First-principles data

When tetragonal ScRu$_2$RhC in P4/mmm is calculated with r²SCAN, the unit cell volume is 66.70 Å³ and the number of atoms in the cell is 5.
We ran LAK on cubic Cr in Im-3m and found that its unit cell volume is 27.56 Å³, its number of atoms in the cell is 2 and its volume per atom is 13.78 Å³.
When 2H beta-GaSe is calculated with r2SCAN+rVV10, the unit cell volume (8 atoms) is 196.7 Å³ and the volume per atom is 24.59 Å³.
We ran PBE on tetragonal CsTc$_2$P$_2$ in I4/mmm and found that its unit cell volume (Z = 2) is 230.2 Å³ and its volume per atom is 23.02 Å³.
We ran PBEsol on rhombohedral In$_2$B$_3$As$_2$Sb$_3$ in R3m and found that its unit cell volume (hexagonal axes, Z = 3) is 636.9 Å³.
We ran r²SCAN on rhombohedral Cu$_3$InSnBi in R3 and found that its unit cell volume (hexagonal axes) is 358.2 Å³ and its number of formula units Z is 3.
When rhombohedral Rb$_2$Lu$_3$SbS$_4$ in R-3m is calculated with r²SCAN, the unit cell volume (hexagonal axes) is 801.9 Å³, the number of atoms in the cell is 30 and the volume per atom is 26.73 Å³.
When trigonal AlBN$_2$ in P3m1 is calculated with PBEsol, the unit cell volume is 32.84 Å³ and the number of atoms in the cell is 4.
We ran r²SCAN on TaFe2In in Fm-3m and found that its unit cell volume (16 atoms) is 224.2 Å³.
When monoclinic BiAsSe$_4$ in Cm is calculated with PBE, the unit cell volume (Z = 2) is 337.4 Å³.
When Cu2NiPd4 in C2/m is calculated with EAM (force field), the unit cell volume (14 atoms) is 190.2 Å³.
When tetragonal GdMo$_4$C$_4$ in I4/m is calculated with r²SCAN, the unit cell volume (Z = 2) is 229.3 Å³.
When rhombohedral GaAlTe$_3$ in R32 is calculated with r²SCAN, the unit cell volume (hexagonal axes) is 824.6 Å³, the number of formula units Z is 6 and the volume per atom is 27.49 Å³.
We ran r²SCAN on monoclinic LaZnAl in C2/m and found that its unit cell volume (Z = 4) is 277.0 Å³ and its volume per atom is 23.08 Å³.
We ran r²SCAN on trigonal YMgGaSi$_2$ in P3m1 and found that its unit cell volume is 105.5 Å³ and its number of formula units Z is 1.
When monoclinic ordered Li$_2$CdSn$_{0.5}$Ge$_{0.5}$S$_4$ in Pm is calculated with MACE-MPA-0 (machine-learned potential), the unit cell volume (16 atoms) is 363.0 Å³.
We ran PET-MAD-S 1.6 (machine-learned potential) on Ga3B5N6Sb2 in Pm and found that its unit cell volume (16 atoms) is 215.8 Å³.
When La2AgAs2S in C2/m is calculated with SevenNet-0 (machine-learned potential), the unit cell volume (Z = 4) is 620.0 Å³.
When orthorhombic SrCaSi in Pnma is calculated with optB86b-vdW, the unit cell volume (Z = 4) is 353.5 Å³.
We ran r2SCAN+rVV10 on orthorhombic Sr$_2$LiAuIn$_4$ in Amm2 and found that its unit cell volume (16 atoms) is 407.5 Å³ and its volume per atom is 25.47 Å³.
We ran EAM (force field) on tetragonal MoFePt$_2$ in P4/mmm and found that its unit cell volume is 57.09 Å³ and its number of formula units Z is 1.
When HfSiO4 in P-421m is calculated with r²SCAN, the unit cell volume (12 atoms) is 120.7 Å³.
When SrPbNb2O6 in P4/mmm is calculated with MACE-MPA-0 (machine-learned potential), the unit cell volume is 137.4 Å³ and the number of atoms in the cell is 10.
We ran rVV10 on MoWRe2S4Te4 in Cm and found that its unit cell volume is 539.3 Å³ and its number of formula units Z is 2.
When orthorhombic ordered Ba$_{1.5}$Ca$_{1.5}$Ag$_2$ in Amm2 is calculated with r²SCAN, the unit cell volume (20 atoms) is 695.6 Å³ and the volume per atom is 34.78 Å³.
When hexagonal HgInS$_2$ in P6$_3$/mmc is calculated with MACE-MPA-0 (machine-learned potential), the unit cell volume (8 atoms) is 184.5 Å³.
We ran r²SCAN on Cs2Ni2O3 in I4/mmm and found that its unit cell volume (14 atoms) is 401.2 Å³ and its volume per atom is 28.66 Å³.
We ran PBE on rhombohedral LiVF$_3$ in R-3c and found that its unit cell volume (hexagonal axes, 30 atoms) is 348.9 Å³.
When half-Heusler ScPtSb is calculated with HSE06, the unit cell volume (Z = 4) is 254.4 Å³ and the volume per atom is 21.20 Å³.
When orthorhombic LiBiO$_3$ in Pccn is calculated with HSE06, the unit cell volume is 465.2 Å³, the number of formula units Z is 8 and the volume per atom is 11.63 Å³.
When TaNb2WO8 in P-1 is calculated with PBEsol, the unit cell volume (Z = 1) is 137.7 Å³.
We ran r²SCAN on monoclinic Sr$_2$Zn$_3$Ga$_2$ in C2/m and found that its unit cell volume (Z = 2) is 338.0 Å³ and its volume per atom is 24.14 Å³.